Simulation summary

1T-palladium diselenide, at 5 GPa by PET-MAD-S 1.6 (machine-learned potential) -> lowest optical phonon at the zone centre (negative if imaginary) 124.6 cm⁻¹
monoclinic ordered Sn0.5Ge0.5Se2 in C2/m, monoclinic by BEEF-vdW -> lowest optical phonon at the zone centre (negative if imaginary) 66.17 cm⁻¹
ScNbSn in P4/nmm by DFT-PBEsol -> lowest optical phonon at the zone centre (negative if imaginary) 83.31 cm⁻¹
chalcopyrite ZnGeAs2 in I-42d, +2.4% biaxial strain in the (001) plane by DFT-r2SCAN -> lowest optical phonon at the zone centre (negative if imaginary) 75.53 cm⁻¹
SrCaAu2Ga2 in P-3m1, +1.5% uniaxial strain along [1-100], other dimensions held by DFT-HSE06 -> lowest optical phonon at the zone centre (negative if imaginary) 56.53 cm⁻¹
cubic NbW in Fd-3m, cubic, -2% uniaxial strain along [001] by DFT-PBEsol -> lowest optical phonon at the zone centre (negative if imaginary) 171.8 cm⁻¹
rhombohedral ordered Cd0.2Zn0.8Se in R3m, rhombohedral by Stillinger-Weber (force field) -> lowest optical phonon at the zone centre (negative if imaginary) 39.55 cm⁻¹
tetragonal Ti4TaCu3 in P4/mmm, tetragonal by DFT-PBEsol -> lowest optical phonon at the zone centre (negative if imaginary) 58.06 cm⁻¹